Calculated properties

| Crystal | Space group | Method | Lightness (L*) | CIELAB a* | CIELAB b* (+ yellow, − blue) | CIELAB chroma |
|---|---|---|---|---|---|---|
| GeHfZr | P-62m | r2SCAN | 82 | -8 | 20 | 21 |
| CuGa₂ | I4/mcm | r2SCAN | 90 | -3 | -2 | 4 |
| Ga₃Ir₄V | I4/mmm | r2SCAN | 82 | -1 | 3 | 4 |
| Ca₄InRh | C2/c | r2SCAN | 79 | 1 | 8 | 8 |
| Ca₂GaPd₂ | Immm | r2SCAN | 80 | -4 | 10 | 10 |
| Au₆Si₂Y | P4/mmm | r2SCAN | 77 | 4 | 2 | 4 |
| BIn₂Pd₆ | P4/mmm | r2SCAN | 82 | 2 | 7 | 7 |
| Al₃Ga₄InLa₂ | P-4m2 | r2SCAN | 83 | 1 | -1 | 1 |